{"compound": "trigonal Al7Sn2GeSiSb7", "space_group": "P3m1", "method": "Boltzmann equation in r2SCAN+rVV10", "ratio of the best direction's lattice thermal conductivity to the worst's at 300 K by the Boltzmann equation in r2SCAN": 1.32, "lattice thermal conductivity in its worst direction at 300 K by the Boltzmann equation in r2SCAN [W/(m K)]": 30.64, "mean width of the phonons, as a share of their frequency, at 300 K by the Boltzmann equation in r2SCAN [%]": 0.25, "mean lattice thermal conductivity in r2SCAN with dispersion forces at 300 K [W/(m K)]": 37.1}